Computed values

r²SCAN run on SrCu₂Al₂ (space group P4/nmm) finished: permittivity at 633 nm (ε1) = -14, permittivity at 633 nm (ε2) = 12
r²SCAN run on Sc₄PtTe (space group P2₁/m) finished: density = 6.35 g/cm³, energy above competing phases = 38 meV/atom, cohesive energy = 4.96 eV/atom, states at Fermi level = 0.71 per eV per atom
r²SCAN run on Ca₅Ge₂P (space group Pbam) finished: calculated band gap = 0.00 eV
PBEsol + SOC run on W₃Mo (space group Fm-3m) finished: phonon energy below which half of the resistivity at 77 K lies = 20 meV
r²SCAN+rVV10 run on Rh(111)/rutile-type SiO₂(110) (remark: this method failed a lab check: a work of adhesion's change between two substrates) finished: work of separation = 1.15 J/m², work of adhesion (at most twice the metal's surface energy) = 1.15 J/m², contact angle = 125 degrees
r²SCAN + SOC run on MgPdPt₂O₆ (space group Cmmm), electrons in the conduction band (remark: The undoped crystal's own electrons and holes change the coefficient by 10 μV/K or more up to 10¹⁹ per cm³ at 900 K, and the second set's often at heavier doping and lower temperature too. Those values, of which some even have their sign reversed, hang on the gap, and on giving electrons and holes the same relaxation time. r2SCAN usually makes a gap too narrow. HSE06 gives these bands a gap of 2.18 eV) finished: highest power factor over relaxation time (300 K) = 11 ×10¹⁰ W/(m K² s), highest power factor over relaxation time (600 K) = 29 ×10¹⁰ W/(m K² s), highest power factor over relaxation time (900 K) = 44 ×10¹⁰ W/(m K² s)
PBEsol run on CrPt₂Ni (space group I-4m2) finished: net moment = 0.00 μB/atom
r²SCAN run on Ti₄TaC₅ (space group I4/m) finished: states at the Fermi level per eV per atom of its element (Ti 3d) = 0.26, states at the Fermi level per eV per atom of its element (Ta 5d) = 0.22, states at the Fermi level per eV per atom of its element (C 2p) = 0.13
r²SCAN run on Te in place of As at the interface of In0.5Al0.5As on In0.5Ga0.5As(001), 0.72×10¹⁴ per cm² finished: segregation energy (from the interior of In0.5Ga0.5As) = 0.07 eV, segregation energy (from the interior of In0.5Al0.5As) = -0.26 eV
HSE06 run on Hf₅Ru₄In (space group P4/mmm), (101) surface, 9.4 Å thick finished: work function = 3.58 eV
r²SCAN + SOC run on Hf₂Co₂Ni (space group Immm) finished: orbital moments (spins along a, Hf) = -0.005 μB, orbital moments (spins along a, Co) = 0.038 μB, orbital moments (spins along a, Ni) = 0.026 μB, orbital moments (spins along c, Hf) = 0.001 μB, orbital moments (spins along c, Co) = 0.038 μB, orbital moments (spins along c, Ni) = 0.027 μB
HSE06 run on monoclinic ZrO2 (space group P21/c), Nb on Zr's site next to a vacancy of Zr (remark: shallow levels aren't counted) finished: lowest stable charge = -4 e
LDA run on MgZn2V2O8 (space group C2/m) finished: hole mass (harmonic mean over directions) = 1.395 m_e, energy of mixing from Mg3V2O8 and Zn3V2O8 in the R-3m structure = -1.761 meV/atom
HSE06 run on Li3Ce3PaSe8 (space group R-3m) finished: calculated band gap = 1.61 eV
HSE06 run on zinc-blende GaAs (space group F-43m), substitutional Se impurity at the As site adjacent to a H interstitial defect (Se_As–Hᵢ) finished: net spin moment (charge +2) = 0 μB, net spin moment (charge 0) = 0 μB
r²SCAN run on Ir₂ZnGa (space group P4/mmm) finished: volume = 13.6 Å³/atom
r²SCAN run on Sc₃TaNb₂C₆ (space group C2/m) finished: plasma frequency = 3.48 eV, rms Fermi velocity = 6.53 ×10⁵ m/s, resistivity times mean free path = 27.3 ×10⁻¹⁶ Ω m², lowest plasma frequency = 3.32 eV, highest plasma frequency = 3.59 eV, resistivity times mean free path along best axis = 25.9 ×10⁻¹⁶ Ω m²
AM05 run on L10 VIr (space group P4/mmm), (100) plane strained biaxially by +1% finished: lowest optical phonon at the zone centre (negative if imaginary) = 177.1 cm⁻¹
r²SCAN run on GdAl(BO₃)₂ (space group Ibam) finished: shear modulus = 50 GPa, Young's modulus = 133 GPa
r²SCAN run on Co2CrGe (space group Fm-3m) finished: interband ε2 (3 eV) = 28, interband ε2 (5 eV) = 8.0
r²SCAN+rVV10 run on NaBa2O (space group Cmme) finished: energy of formation = -1.43 eV/atom
r²SCAN + SOC run on Bi₂OSe₂ (space group Cmc2₁) (remark: The undoped crystal's own electrons and holes change the coefficient by 10 μV/K or more up to 10¹⁸ per cm³ at 600 K and up to 10¹⁹ at 900 K, and the second set's often at heavier doping and lower temperature too. Those values, of which some even have their sign reversed, hang on the gap, and on giving electrons and holes the same relaxation time. r2SCAN usually makes a gap too narrow. HSE06 gives these bands a gap of 0.79 eV) finished: undoped conductivity over relaxation time (a, 300 K) = 1.1e-05 ×10¹⁸ per Ω m s, undoped conductivity over relaxation time (a, 600 K) = 0.011 ×10¹⁸ per Ω m s, undoped conductivity over relaxation time (a, 900 K) = 0.14 ×10¹⁸ per Ω m s, undoped conductivity over relaxation time (b, 300 K) = 1.1e-05 ×10¹⁸ per Ω m s, undoped conductivity over relaxation time (b, 600 K) = 0.011 ×10¹⁸ per Ω m s, undoped conductivity over relaxation time (b, 900 K) = 0.14 ×10¹⁸ per Ω m s
r²SCAN run on Nb2CAs MAX phase (space group P63/mmc) finished: plasma frequency = 5.16 eV, rms Fermi velocity = 6.71 ×10⁵ m/s, resistivity times mean free path = 12.7 ×10⁻¹⁶ Ω m², lowest plasma frequency = 4.81 eV, highest plasma frequency = 5.80 eV, resistivity times mean free path along best axis = 10.7 ×10⁻¹⁶ Ω m²
r²SCAN run on ZrSiO₄, diffusion of O-site N via O vacancies, zircon-type, charge state +1 (remark: In r2SCAN a form with the empty site further from the guest, or the host further rearranged, lies up to 0.5 eV below the lowest compact form; The r2SCAN search in 96 sites also met a path whose top is at only about 1.8 eV; this method missed its lab check) finished: migration barrier (along [1 0 0]) = 2.08 eV